First-principles data

| Compound | Space group | Method | Remark | Total magnetic moment [μB per formula unit] |
|---|---|---|---|---|
| SnGe2Se6 | Fdd2 | HSEsol | - | 0.00 |
| tetragonal Ru6Sc7Cl2 | I4/mmm, No. 139 | r²SCAN+rVV10 | - | 0.00 |
| tetragonal AlMnRh2 | P4/mmm, No. 123 | GGA-PBEsol | other calculations of this phase find no net moment | 4.01 |
| tetragonal CrHg11Mg4S16 | I-42m, No. 121 | r²SCAN+rVV10 | the magnetic order is undecided | 4.00 |
| rhombohedral GdCsPo2 | R-3m, No. 166 | r²SCAN+rVV10 | - | 0.00 |
| tetragonal Ir2USi2 | P4/nmm, No. 129 | GGA-PBEsol | not the ground state | 1.06 |
| cubic CuSrH3 | Pm-3m, No. 221 | r²SCAN | - | 0.00 |
| CrTaAs2 | P-3m1 | GGA-PBEsol | - | 0.00 |
| rhombohedral FeY2NaO6 | R-3, No. 148 | PBE0 | another spin order may be lower | 3.0 |
| trigonal AlBeNi4Si4 | P-3m1, No. 164 | r²SCAN | - | 0.00 |
| CaHoPd2 | Fm-3m | GGA-PBE | not the ground state | 3.63 |
| tetragonal AlEuBO4 | I-4, No. 82 | r²SCAN | - | 7.0 |
| orthorhombic Ni2Er2I | Cmmm, No. 65 | r²SCAN | 4f moments left out | 0.00 |
| CaMgRh2O5 | Pmc21 | r²SCAN | - | 0.00 |
| orthorhombic VAg2RbSe4 | Pma2, No. 28 | r²SCAN+rVV10 | - | 0.00 |
| trigonal Ti7C | P-3m1, No. 164 | r²SCAN | - | 0.00 |